hybrid DFT (HSE06) run on Ag2ScAlO4 (P-3m1) finished: formation enthalpy = -2.14 eV per atom
DFT (r2SCAN) run on LaMg4Cu (P-62m) finished: average volume per atom = 23.2 A^3/atom